Calculated properties

Li2BiNbO6 in Fm-3m was studied in DFT (PBEsol), where its volume of the unit cell equals 516.5 Å³, its number of atoms in the cell equals 40 and its volume per atom equals 12.91 Å³.